compound	symmetry	system	theory	remark	result
SnSiSe	P4/nmm, No. 129	-	PBEsol	-	bulk modulus B 51 GPa
wurtzite AlN	-	Ge dopant on an Al site next to a Zr dopant on an Al site	HSE06	shallow levels aren't counted	q_max (most positive stable charge) 2 e
C12H36Br2P4Tc	I-42m	-	r2SCAN+rVV10	-	electron effective mass 16.00 m₀
TiCuZn intermetallic	P-62m, No. 189	-	r²SCAN	-	perceptual lightness L* 81; CIELAB a* -1; b* 5; chroma C* 5
potassium lithium lead selenide KLiPbSe2	C2/m, No. 12	-	r2SCAN+rVV10	-	Bader volume averaged over K sites 22.4 Å3; Bader volume averaged over Li sites 3.6 Å3; Bader volume averaged over Pb sites 34.1 Å3; Bader volume averaged over Se sites 41.9 Å3
CaSnN2	R-3m	at 600 K	r²SCAN	-	lattice thermal conductivity (κl) along [100] 8.5 W m⁻¹ K⁻¹; κL along b 8.5 W m⁻¹ K⁻¹; phonon thermal conductivity parallel to c 5.8 W m⁻¹ K⁻¹
Ru5CuGa6 intermetallic	Immm, No. 71	-	r²SCAN	-	intraband plasma frequency 3.99 eV; root-mean-square Fermi velocity 4.85 ×10⁵ m/s; ρ0 × λ 16.7 ×10⁻¹⁶ Ω m²; lowest Drude plasma frequency 3.12 eV; maximum Drude plasma frequency 4.91 eV; resistivity–mean free path product along the best axis 12.2 ×10⁻¹⁶ Ω m²
bismuth aluminum oxide BiAlO3	P4mm, No. 99	-	HSE06	-	calculated Eg (direct) 3.55 eV; calculated band-gap energy (incl. SOC) 2.61 eV; calculated minimum direct band gap with spin-orbit coupling 3.14 eV
Ti4NiRh intermetallic	P4/mmm, No. 123	-	r²SCAN	-	Bader volume averaged over Ni sites 17.9 Å3; Bader volume averaged over Rh sites 20.9 Å3
C4H20Cl6Ir2O6	P-1, No. 2	+3% uniaxial strain parallel to [100]	rVV10	-	volume 11 Å³/atom
ordered Sr0.5Ca0.5Ag	P4/mmm, No. 123	-	r²SCAN	-	partial DOS of Sr 4d states at EF per eV and Sr atom 1.09; partial DOS of Ca 3d states at EF per eV and Ca atom 0.76; partial DOS of Ag 4d states at EF per eV and Ag atom 0.033
sodium strontium fluoride Na2SrF4	I41/amd, No. 141	-	HSE06	-	calculated VBM–CBM gap 8.4 eV
Y2Ir12Si7	P-3	-	r²SCAN	-	absorptive part ε2 of the interband dielectric function averaged from 800 to 2500 nm 32
lithium iron titanium oxide Li2FeTiO4	Cc, No. 9	-	r2SCAN+U shifted to the HSE06 gap	-	calculated absorption threshold measured from the band-gap energy 0.71 eV; threshold energy for direct absorption of 10 per micrometer 2.24 eV; optical absorption coefficient for vertical transitions at a wavelength of 589 nm 0.17 per μm; ideal solar cell efficiency η (thickness L = 0.5 μm, direct absorption) 12.3 %
scandium iron palladium carbide Sc2FePdC	P4/mmm, No. 123	-	r²SCAN	-	bulk modulus B 127 GPa
glassy O0.6Sc0.4	-	electrons trapped by the film itself	HSE06	this method failed its lab check; a learned potential made the glass	CTL standard deviation across sites, (0/-1), relative to E_VBM 0.14 eV; CTL standard deviation across sites, (-1/-2), relative to E_VBM 0.20 eV; CTL standard deviation across sites, (0/-2), relative to E_VBM 0.16 eV
bixbyite In2O3	-	F dopant on an O site next to a Zn dopant on an In site	r²SCAN	-	energy of the lowest-lying structure found with net charge 0 and pair distance 4.78 Å, referenced to the closest pair 0.41 eV; energy of the lowest-lying structure found with net charge 0 and pair distance 4.98 Å, referenced to the closest pair 0.40 eV
Tl2H2I3Br	Fmm2, No. 42	-	HISS	without LO-TO splitting	highest-frequency Γ mode without LO–TO splitting 1816 cm⁻¹
cesium indium zinc fluoride CsInZnF6	P312, No. 149	-	HSE06+BSE	-	binding energy E_bind of the lowest momentum-direct exciton 2.027 eV; optical gap (lowest bright exciton) 5.382 eV; real part of the complex refractive index at 589 nm with excitonic effects 1.523
ordered Hg0.25Mg0.75Te	Amm2, No. 38	+2% uniaxial strain parallel to [001]	r²SCAN	-	volume 34 Å³/atom
terbium antimonide TbSb2	P4/nmm, No. 129	-	r2SCAN+rVV10	-	volume 27 Å³/atom
barium neodymium titanium oxide Ba6Nd2Ti4O17	P63/mmc, No. 194	-	r²SCAN	-	electron occupation of the 2p subshell per oxygen atom 5.1; occupied O 2p band centre relative to the VBM -1.94 eV
Ce2NiS4	P21/m	-	r²SCAN	-	net spin moment 0.2 μB per atom
β-K2CO3	C2/c	holes	HSE06 + SOC	The holes are so heavy that they may hop rather than move in bands, which the calculation assumes	peak τ-scaled power factor σS²/τ at 300 K 14 ×10¹⁰ W/(m K² s); peak τ-scaled power factor σS²/τ at 600 K 15 ×10¹⁰ W/(m K² s); peak τ-scaled power factor σS²/τ at 900 K 12 ×10¹⁰ W/(m K² s)